{"formula": "lizardite-1T (Mg3Si2O5(OH)4)", "case": "temp. 300 K", "xc": "r2SCAN+rVV10", "volumetric specific heat at constant volume [MJ/(m³ K)]": 2.55}
{"formula": "SrRuF6", "sg": "C2", "case": "temp. 300 K", "xc": "DFT-r2SCAN", "volumetric specific heat at constant volume [MJ/(m³ K)]": 2.25}